Computed values

- Mg₂RuIn₂ [Pn-3m, cubic]: r2SCAN cell volume (10 atoms) 234.2 Å³
- La₃GeN [P4/mbm, tetragonal]: r2SCAN+rVV10+SOC unit-cell volume (Z = 2) 250.4 Å³, volume per atom 25.04 Å³
- BaCaF₂Cl₂ [R-3m, rhombohedral]: PBE conventional cell volume (hexagonal axes) 448.2 Å³, number of atoms in the cell 18
- Sr₂Zn₃SnGe₄ [P-4m2, tetragonal]: r2SCAN cell volume (Z = 1) 220.4 Å³
- LuScSi₂O₇ [C2, monoclinic]: PBE conventional cell volume 268.9 Å³, number of atoms in the cell 22, volume per atom 12.22 Å³
- KLaCo4P4 [P4/mmm]: PBEsol unit cell volume (10 atoms) 161.9 Å³
- ScAg₂Zn₁₀ [Fmmm, orthorhombic]: r2SCAN conventional cell volume (52 atoms) 808.6 Å³, volume per atom 15.55 Å³
- HgZnMoO₄ [F-43m, cubic]: r2SCAN unit-cell volume (28 atoms) 615.4 Å³
- Ti5Ir6Cu [Immm]: r2SCAN unit cell volume (Z = 2) 349.8 Å³
- Na₃V₂SbO₆ [C2/m, monoclinic]: PBE+U conventional cell volume (Z = 2) 285.8 Å³, volume per atom 11.91 Å³
- LaHgAsO [P4/nmm, tetragonal]: PBEsol volume of the unit cell (Z = 2) 159.6 Å³
- Ag5AlS4 [P21]: r2SCAN+rVV10 volume of the unit cell (Z = 2) 390.0 Å³, volume per atom 19.50 Å³
- CdZn(CO₃)₂ [R-3, rhombohedral]: r2SCAN volume of the conventional unit cell (hexagonal axes) 310.8 Å³, number of formula units Z 3
- Na₆Ca(SO₄)₄ [P-1, triclinic]: r2SCAN+rVV10 unit-cell volume (27 atoms) 333.7 Å³
- YAlF6 [Fm-3m]: r2SCAN unit cell volume (Z = 4) 501.3 Å³
- pyrite-type RuO₂: mBEEF volume of the conventional unit cell (12 atoms) 113.0 Å³, volume per atom 9.415 Å³
- L12 HfPt3 [Pm-3m]: HSE06 unit cell volume 64.07 Å³, number of formula units Z 1
- Cu₂AuSn [F-43m, cubic]: PET-MAD-S 1.6 (machine-learned potential) volume of the unit cell (16 atoms) 254.4 Å³
- IrBi₂ [P2₁/c, monoclinic]: SevenNet-l3i5 (machine-learned potential) volume of the unit cell (12 atoms) 308.4 Å³, volume per atom 25.70 Å³
- Cs₆CdTl₆Ge₆ [R-3, rhombohedral]: PBEsol unit cell volume (hexagonal axes, Z = 3) 2176 Å³, volume per atom 38.17 Å³
- ZrNbN₂ [Imma, orthorhombic]: WC volume of the unit cell 360.0 Å³, number of atoms in the cell 32, volume per atom 11.25 Å³
- Ge₂Si₅C₅ [P3m1, trigonal]: rev-vdW-DF2 unit cell volume 150.9 Å³, number of atoms in the cell 12
- Co₄NiSi₁₀ [Immm, orthorhombic]: PBEsol conventional cell volume 376.5 Å³, number of formula units Z 2
- YCo [I4₁/amd, tetragonal]: r2SCAN unit-cell volume 334.4 Å³, number of formula units Z 8